formula & space group & case & method & remark & result \\
\hline
SrIr3Ge7 & R-3c & - & r2SCAN & - & unscreened Drude plasma energy 2.42 eV; lowest principal unscreened plasma frequency 2.04 eV; lowest volume plasmon energy Ep 17.72 eV; fraction of incident sunlight absorbed by an opaque specimen 51 %; visible transmittance T_vis at a film thickness of 10 nm 21 %; spectral extent of optical hyperbolicity 0.00 eV \\
Na2Ti6O13 & C2/m & - & the Bethe-Salpeter equation (on r2SCAN's bands, from G0W0's gap) & - & calculated E_opt (lowest bright exciton, QP gap from G0W0) 4.01 eV \\
Pb5Si4C3 & Pm & - & TM & doubtful: it includes the strain energy of another functional's geometry & heat of formation 0.7 eV atom⁻¹ \\
Ag2Mg(SeO3)2 & C2/m & - & r2SCAN & - & hole eff. mass (9° from c) 0.72 m_e; hole effective mass at 9° from the normal to the bc plane 2.9 m_e; hole effective mass along the b axis 8.2 m_e \\
Ca2VO4Cl & Pbcm & - & r2SCAN & - & specific heat at constant volume at 298 K 0.683 J g⁻¹ K⁻¹ \\
RbSmTe2 & R-3m & - & GW (G₀W₀@r2SCAN) & 4f levels left out & calculated Eg 2.6 eV \\
Nb2Ru3Sn2 & R3m & holes & HSE06 + SOC & - & thermoelectric power at 900 K and a carrier density of 1e+18 cm⁻³ -23 μV K⁻¹; thermoelectric power at 900 K and a carrier density of 1e+19 cm⁻³ 442 μV K⁻¹; thermoelectric power at 900 K and a carrier density of 1e+20 cm⁻³ 321 μV K⁻¹; thermoelectric power at 900 K and a carrier density of 1e+21 cm⁻³ 141 μV K⁻¹ \\
amorphous Zr80Te20 oxide & - & - & r2SCAN & a learned potential made the glass & dielectric constant κ (static) 24.392 \\